CaMnCmTiO₆ [Pc, #7] by r2SCAN+U => mean Bader charge on calcium atoms 1.60 e, mean Bader charge on manganese atoms 1.84 e, mean net Bader charge per curium atom 2.12 e, mean Bader charge on titanium atoms 2.35 e, mean Bader charge on oxygen atoms -1.32 e
BaWF₆ (barium tungsten fluoride) [C2/m, #12] by r2SCAN+U => mean Bader charge on barium atoms 1.79 e, mean Bader charge on tungsten atoms 2.72 e, mean Bader charge on fluorine atoms -0.75 e